Simulation summary

Formula	Symmetry	Theory	Remark	Result	measured
tetragonal CoRh₂Pt intermetallic	No. 119	DFT-r2SCAN	-	density 14.00 g/cm³; mean distance to the nearest neighbour 2.673 Å; lattice constant a 3.819 Å; lattice constant c 7.479 Å; mean distance from the Co site to its 12 nearest neighbours 2.682 Å	-
trigonal Nb₃HC₂O	No. 164	DFT-r2SCAN	-	density 6.96 g/cm³; cohesive energy 6.62 eV/atom; states at Fermi level 0.335 per eV per atom	-
tetragonal Mn₈Co intermetallic	No. 139	DFT-r2SCAN	-	density 6.54 g/cm³	-
amorphous La50Nb19Si17Bi14 oxide	-	r2SCAN+rVV10	a learned potential made the glass	density 5.85 g/cm³	-
orthorhombic Ca₈Al₂Sn intermetallic	No. 71	DFT-r2SCAN	-	density 2.36 g/cm³	-
hexagonal zirconium aluminum carbide (Zr₃Al₃C₅)	No. 194	DFT-PBEsol	-	density 5.21 g/cm³; energy above competing phases -3 meV/atom; states at Fermi level 0.09 per eV per atom	density 5.02 g/cm³ (ceramic)
Mg4Pt2Ag	R-3m	DFT-r2SCAN	-	density 7.85 g/cm³; energy above competing phases 6 meV/atom; cohesive energy 3.65 eV/atom; states at Fermi level 0.35 per eV per atom	-
FeNi2B	Pnma	DFT-r2SCAN	-	density 8.02 g/cm³; energy above competing phases 37 meV/atom; cohesive energy 5.24 eV/atom; states at Fermi level 0.53 per eV per atom	-